Computed values

Q: What does r²SCAN give for Li7Cu2Si in No. 74?
A: The cell volume V (Z = 4) is 612.4 Å³.

Task: estimate the vdW-DF3-opt2 result for CsYCdI6 in No. 149 (remark: doubtful: it relaxed to a cell whose proportions differ from the given one's by over 8%).
Answer: cell volume V (Z = 1) 427.1 Å³ and volume per atom 47.45 Å³

Task: estimate the r²SCAN result for BaAuGa in No. 194.
Answer: cell volume V (Z = 2) 171.3 Å³

Task: estimate the r²SCAN result for BaAgSn3 in No. 107.
Answer: cell volume V 290.5 Å³ and number of formula units Z 2

Task: estimate the r²SCAN result for MgMn3C4 in No. 215.
Answer: unit-cell volume 92.24 Å³, number of atoms in the cell 8 and volume per atom 11.53 Å³

Q: What does LDA give for CsKBr2 in R-3m?
A: The unit cell volume (hexagonal axes) is 449.9 Å³ and the number of formula units Z is 3.

Task: estimate the HSE result for BaPtZnGa2 in No. 119.
Answer: unit cell volume 220.8 Å³ and number of atoms in the cell 10

Task: estimate the r²SCAN result for CuInTe2 in Pmn21.
Answer: cell volume V 243.7 Å³ and number of formula units Z 2

Q: What does MACE-MPA-0 (machine-learned potential) give for tin ditelluride (SnTe2) in No. 186?
A: The conventional cell volume is 188.8 Å³ and the number of atoms in the cell is 6.

Task: estimate the r²SCAN+rVV10 result for lead fluoride iodide (PbIF) in No. 129.
Answer: unit-cell volume (Z = 2) 157.9 Å³ and volume per atom 26.31 Å³

Q: What does SevenNet-l3i5 (machine-learned potential) give for RbKAgP in P21/m?
A: The unit-cell volume (Z = 2) is 249.5 Å³.

Q: What does LDA give for niobium diarsenide (NbAs2) in No. 12?
A: The conventional cell volume is 209.5 Å³ and the number of atoms in the cell is 12.

Q: What does AM05 give for Y3ScGe4 in Cm?
A: The unit cell volume (Z = 2) is 340.7 Å³.

Q: What does r²SCAN give for Heusler Rh2NiSn?
A: The cell volume V is 231.4 Å³ and the number of formula units Z is 4.

Q: What does AM05 give for BaAgCuZn in No. 160?
A: The unit cell volume (hexagonal axes) is 278.0 Å³ and the number of atoms in the cell is 12.

Q: What does PBE+D3(BJ) give for Sn3SSe5 in No. 156?
A: The unit cell volume (Z = 1) is 224.5 Å³.

Task: estimate the GGA-PBE result for zirconium(IV) carbide (ZrC) in No. 187.
Answer: unit cell volume 27.11 Å³, number of atoms in the cell 2 and volume per atom 13.55 Å³

Q: What does optB88-vdW give for BeAg4O6 in R-3m?
A: The volume of the unit cell (hexagonal axes, Z = 3) is 483.2 Å³ and the volume per atom is 14.64 Å³.

Task: estimate the PET-OMat-S+D3(BJ) (machine-learned potential) result for WSSe in Cm.
Answer: volume of the conventional unit cell 451.6 Å³, number of formula units Z 8 and volume per atom 18.81 Å³

Task: estimate the PET-OMat-S (machine-learned potential) result for β-lutetium disilicate.
Answer: unit cell volume (22 atoms) 279.2 Å³

Task: estimate the PET-OMat-S (machine-learned potential) result for MoFeB8 in No. 12.
Answer: cell volume (Z = 2) 159.0 Å³

Task: estimate the r²SCAN+rVV10 result for chalcopyrite copper indium disulfide in No. 122.
Answer: conventional cell volume 335.0 Å³, number of formula units Z 4 and volume per atom 20.94 Å³

Task: estimate the SevenNet-0 (machine-learned potential) result for HfTi3Ta4Cr4 in No. 10.
Answer: cell volume 191.1 Å³, number of formula units Z 1 and volume per atom 15.92 Å³

Q: What does rev-vdW-DF2 give for Ge2Te3 in No. 162?
A: The volume of the unit cell is 295.0 Å³ and the number of atoms in the cell is 10.